DFT (r2SCAN) predicts that enargite-type Cu₃PSe₄ has a mean onsite force constant of the copper atoms of 68 N/m, a mean onsite force constant of the phosphorus atoms of 201 N/m and a mean onsite force constant of the selenium atoms of 135 N/m. DFT (r2SCAN) gives the (011̄2) surface plane of LaGa₂H₂ in P3̄m1 an E_surf of 0.78 J m⁻².